Computed values

DFT-r2SCAN predicts that hexagonal Mg-Pd-Ag compound Mg3Pd2Ag3 (space group P-62m) has an unscreened free-carrier plasma energy ħω_p of 6.90 eV, a minimum unscreened plasma energy over polarizations of 6.09 eV, a lowest volume plasmon energy E_p of 7.69 eV, a plasmonic quality factor −ε_1/ε_2 at 633 nm of 2.7, a solar absorptance of an opaque sample of 19 % and a luminous transmittance of a 10 nm thick film of 48 %.

DFT-r2SCAN gives cubic Sc-Pd-Cu-Au compound ScPdCuAu (space group F-43m) a mean Bader charge on scandium atoms of 1.68 e, a mean Bader charge on palladium atoms of -0.74 e, a mean Bader charge on copper atoms of 0.08 e and a mean Bader charge on gold atoms of -1.03 e.

r2SCAN+U shifted to the HSE06 gap predicts that hexagonal FeCuO2 has a refractive index in the long-wavelength limit of 2.58, a high-frequency dielectric constant ε_∞ of 6.64, a n(589 nm) of 3.60, a zero-frequency electronic birefringence Δn(0) of 0.108, a Δn(589 nm) of 0.364 and an energy at which direct absorption first reaches 1 per micrometre of 1.98 eV.

r2SCAN+rVV10 gives hexagonal ZnO(11-20) grown on cubic GaP(110), fit 2 a work of separation of 0.849 J/m², a shortest interatomic distance across the interface of 1.69 Å and an interface dipole potential step ΔV of -0.678 eV.